Q: What does HSE06+D3(BJ) give for TaPdTe3S (P3m1)?
A: The volume of the conventional unit cell (6 atoms) is 133.1 Å³.

Q: What does r2SCAN give for Zr<sub>20</sub>GaZn<sub>18</sub>N<sub>40</sub> (P1)?
A: The unit cell volume is 982.0 Å³, the number of formula units Z is 1 and the volume per atom is 12.43 Å³.

Q: What does PBEsol give for InScN<sub>2</sub> (R-3m)?
A: The unit cell volume (hexagonal axes) is 142.1 Å³ and the number of formula units Z is 3.

Task: estimate the r2SCAN+rVV10 result for BiLu<sub>3</sub>O<sub>4</sub>Cl<sub>4</sub> (P4mm).
Answer: conventional cell volume (12 atoms) 198.0 Å³

Q: What does r2SCAN give for W<sub>3</sub>Nb (Cmmm)?
A: The unit cell volume is 131.0 Å³ and the number of atoms in the cell is 8.

Q: What does PBEsol give for KTaO<sub>3</sub> (potassium metatantalate) (Cmmm)?
A: The unit cell volume (Z = 4) is 266.1 Å³ and the volume per atom is 13.30 Å³.

Q: What does r2SCAN give for Mo<sub>3</sub>W<sub>2</sub>Nb<sub>3</sub> (P-1)?
A: The unit-cell volume is 131.7 Å³ and the number of formula units Z is 1.

Task: estimate the PBEsol result for NbLiBr<sub>3</sub> (P6<sub>3</sub>/mmc).
Answer: conventional cell volume (10 atoms) 319.8 Å³ and volume per atom 31.98 Å³

Q: What does r2SCAN give for In<sub>2</sub>TlMn<sub>3</sub>Ti<sub>6</sub> (Cmmm)?
A: The volume of the unit cell (24 atoms) is 384.7 Å³.

Task: estimate the PBEsol result for InAgEr (P-62m).
Answer: volume of the conventional unit cell 207.9 Å³ and number of formula units Z 3

Q: What does BEEF-vdW give for CuPdZr<sub>2</sub> (P4/mmm)?
A: The volume of the conventional unit cell is 73.43 Å³ and the number of formula units Z is 1.

Task: estimate the r2SCAN result for Na2W2O7 (P21/c).
Answer: cell volume V (Z = 2) 298.5 Å³ and volume per atom 13.57 Å³

Q: What does HSE06 give for ordered Al<sub>2</sub>Se<sub>2.5</sub>S<sub>0.5</sub> (Cm)?
A: The cell volume V is 498.9 Å³, the number of atoms in the cell is 20 and the volume per atom is 24.94 Å³.

Task: estimate the HSEsol result for AlMg<sub>15</sub>Ge<sub>16</sub>CSb<sub>31</sub> (P1).
Answer: cell volume V 1893 Å³ and number of formula units Z 1

Task: estimate the r2SCAN+rVV10 result for Ta<sub>3</sub>S<sub>2</sub> (I4/mmm).
Answer: volume of the conventional unit cell (10 atoms) 173.1 Å³

Task: estimate the PET-OMat-S (machine-learned potential) result for LiAuH2 (R-3m).
Answer: unit-cell volume (hexagonal axes, 12 atoms) 128.7 Å³